Simulation summary

[r2SCAN+rVV10] UAcRb2Se4 (space group P2/m): cohesion energy = 4.63 eV/atom, crystallographic density D_x = 5.79 g/cc
[r2SCAN + spin-orbit coupling] PdPrP (space group P6_3/mmc), negative charge carriers (e⁻) (remark: The undoped crystal's own electrons and holes change the coefficient by 10 μV/K or more up to 10²¹ per cm³ at 300 K, up to 10²¹ at 600 K and up to 10²¹ at 900 K, and the second set's often at heavier doping and lower temperature too. Those values hang on the overlap, and on giving electrons and holes the same relaxation time. r2SCAN can close a real gap. In the DFT code and without spin-orbit coupling, HSE06 gives these bands no gap): (S²σ/τ)_max at T = 300 K = 0.61 ×10¹⁰ W/(m K² s), (S²σ/τ)_max at T = 600 K = 2.5 ×10¹⁰ W/(m K² s), (S²σ/τ)_max at T = 900 K = 5.0 ×10¹⁰ W/(m K² s)
[r2SCAN] NiRh2Te2 (space group Ibam): interband imaginary permittivity ε″ at 3 eV = 13, interband imaginary permittivity ε″ at 5 eV = 6.6
[r2SCAN+rVV10] Tl3Pb2NpTe6 (space group C2/m): average volume per atom = 34.6 Å^3/atom
[r2SCAN] Ba5Pd2Ag (space group I4/mcm): C11 = 35.7 GPa, C12 = 16.0 GPa, C13 = 14.0 GPa, C33 = 32.2 GPa, C44 = 5.9 GPa, C66 = 10.2 GPa
[r2SCAN + spin-orbit coupling] cubic In2ZnS4: SOC-induced valence-band spin splitting = 0.00 meV, VB spin-splitting coefficient α = 0.00 eV Å, magnitude of the conduction-band spin splitting = 0.00 meV, spin-splitting coefficient α for conduction electrons = 0.00 eV Å
[HSE06] CoTa (space group P4/mmm), on the lattice of TaPd: C44 = 65.25 GPa, highest spin moment of any atom = 1.917 μB
[r2SCAN+rVV10] Ga2AuCuTe4 (space group I-42m): CIELAB lightness = 63, CIE a* = 1, CIE 1976 b* coordinate = -4, CIELAB chroma C* = 4
[r2SCAN] Nb2MgB2 (space group P4/mbm): crystallographic density D_x = 6.15 g/cc, E_hull (compound itself excluded from the hull) = 326 meV per atom, cohesion energy = 5.75 eV/atom, N(E_F) = 0.47 per eV per atom
[r2SCAN] Sc5ZrIn4 (space group P4/mmm): ρλ along the worst axis = 62.5 ×10⁻¹⁶ Ω m², degree of spin polarization of the current = -13 %
[r2SCAN+rVV10] ThSrBa2Te7 (space group Imm2): E_hull = 52 meV per atom, cohesion energy = 4.27 eV/atom, crystallographic density D_x = 6.01 g/cc, formation energy E_f calculated with spin–orbit coupling (SOC) = -1.516 eV/atom
[r2SCAN+U] AgBiCoF6 (space group P-31c): Θ_CW = -1.6 K
[r2SCAN+D3(BJ)-ATM] GaCsSe2 (space group C2/c) (remark: doubtful: it includes the strain energy of another functional's geometry): E_form = -1.16 eV/atom
[r2SCAN+rVV10 with HSE06 band edges] hexagonal molybdenum disulfide (0001) covered by orthorhombic titanium digermanide (010) (remark: this method failed a lab check: a barrier's change between two metals on one substrate): electron Schottky barrier = 0.42 eV, hole Schottky barrier = 1.03 eV
[PBEsol] SnGe3Si6 (space group I-4m2), -2% uniaxial strain along [110]: energy difference ΔE with respect to the unstrained lattice = 2.765 meV per atom, uniaxial stress (tension positive) = -1.973 GPa
[r2SCAN] Ga2Pd3Sr2 (space group C2/m): interband imaginary permittivity ε″ at 3 eV = 8.6, interband imaginary permittivity ε″ at 5 eV = 4.0
[r2SCAN+rVV10] monolayer Sb2Te3 on Ag(110): unrelaxed work of adhesion = 0.900 J/m², interface distance d = 2.36 angstrom, contact work function = 4.20 eV, vacuum level with the sheet relative to that without it = 0.0130 eV
[r2SCAN] V3Se2S2 (space group C2/m): mean Bader charge on vanadium atoms = 1.40 e, mean Bader charge on selenium atoms = -1.01 e, mean Bader charge on sulfur atoms = -1.09 e
[r2SCAN+rVV10 with HSE06 band edges] tetragonal InGaSb2(100) [zincblende (110)]/orthorhombic Gd3NbO7(100) stack (remark: 4f levels left out): VBO (film − the substrate) = 2.92 eV, CBO (film − the substrate) = -1.22 eV
[PBEsol+DMFT] TiB3N4 (space group Pm): largest paramagnetic-state d-shell local moment at long times = 0.215 μB, largest equal-time local magnetic moment of any d shell = 1.425 μB, mass enhancement m*/m = 1.277
[r2SCAN] IrNiTi (space group P6_3/mmc): principal component of the electric field gradient at the titanium site = 2.95 ×10²¹ V/m², titanium electric field gradient (EFG) asymmetry parameter = 0.00, absolute value of the nuclear quadrupole coupling constant of titanium = 17.6 MHz, frequency of the uppermost Ti NQR line = 3.77 MHz, principal component of the electric field gradient at the nickel site = 2.98 ×10²¹ V/m², nickel electric field gradient (EFG) asymmetry parameter = 0.00
[r2SCAN+U] MoWCa2O6 (space group C2/m): principal component of the electric field gradient at the molybdenum site = 5.33 ×10²¹ V/m², molybdenum electric field gradient (EFG) asymmetry parameter = 0.34, absolute value of the nuclear quadrupole coupling constant of molybdenum = 2.83 MHz, frequency of the uppermost Mo NQR line = 0.832 MHz
[r2SCAN + spin-orbit coupling] CaB4O6F2 (space group P-1), electrons: Seebeck coefficient α for a doping density of 1e+18/cm³ at 300 K = -441 μV K⁻¹, Seebeck coefficient α for a doping density of 1e+19/cm³ at 300 K = -248 μV K⁻¹, Seebeck coefficient α for a doping density of 1e+20/cm³ at 300 K = -88 μV K⁻¹
[HSE06 + spin-orbit coupling] Ba2ZnO3 (space group C2/c), electrons: Seebeck coefficient α for a doping density of 1e+18/cm³ at 900 K = -533 μV K⁻¹, Seebeck coefficient α for a doping density of 1e+19/cm³ at 900 K = -338 μV K⁻¹, Seebeck coefficient α for a doping density of 1e+20/cm³ at 900 K = -172 μV K⁻¹, Seebeck coefficient α for a doping density of 1e+21/cm³ at 900 K = -88 μV K⁻¹